First-principles data

According to DFT-PBEsol, BaSr3Ir2O8 [Amm2, #38] has an average volume per atom of 14 Å³/atom. According to r2SCAN+SOC, YAgS2 [P3m1] has a spin-orbit-induced spin splitting in the valence band of 18 meV, a spin-splitting energy ΔE (CB) of 0.00 meV and a coefficient α of the linear-in-k spin splitting in the conduction band of 0.05 eV Å. According to rVV10, C36H32O4 [P-1, #2] (P = 2 GPa) has a longest H bond length in the first coordination shell of 1.098 Å and a relative volume variation of -9.793 %. According to r2SCAN with HSE06 band edges, interstitial silicon in Ca4SiN4 [P2_1/c, #14] (at the chemical potential limit most favorable to the defect) (remark: further charges may be stable) has an E_form at the VBM (q = +1) of 2.24 eV, an E_form at the VBM (q = 0) of 4.13 eV and an E_form at the VBM (q = -1) of 5.89 eV. According to DFT-HSE06, silver in an interstitial position in amorphous Sc2O3 (remark: this method missed its lab check; a learned potential made the glass; often inside a band) has a trap level σ over sites (vertical transition +2 → +3, energies from Ev) of 0.28 eV. According to HSE06 without spin-orbit coupling, at 300 K, Al27BiP26 [F-43m, #216] (carriers: holes) has a density of states effective mass of holes mdh from HSE06 neglecting spin-orbit interaction of 1.88 mₑ. According to DFT-r2SCAN, PdNO2Cl6 [Cmmm, #65] (P = 1.5 GPa) has a density of states within about 0.2 eV of the Fermi energy of 0.581 states/eV per atom, an electron spin polarization in an energy window around EF of -66.81 % and a max. atomic spin moment ms of 0.134 μB. According to DFT-r2SCAN, Sn2B2O5 [P1, #1] has an elastic stiffness constant C45 of -8.7 GPa, an elastic stiffness constant C46 of 14.2 GPa and an elastic stiffness constant C56 of 2.6 GPa.